Calculated properties

r²SCAN+rVV10 gives Tb5Br8 [C2/m] a nearest neighbours (Tb–Br) of 2.82 Å.
DFT-r2SCAN predicts that monoclinic BaZrS$_4$ [C2/c] has an energy of formation of -1.65 eV/atom.
DFT-r2SCAN predicts that trigonal SrMg$_2$S$_3$ [P$\bar{3}$m1] (300 K) has a cubic forces at classical thermal displacements percent of harmonic of 18, a four phonon percent of heat carrying phonons scattering of 12 and a tunnelling percent of conductivity of 6.
DFT-r2SCAN gives rhombohedral Li$_4$CuBr$_5$ [R3m] a mean electron mass of 0.38 m_e.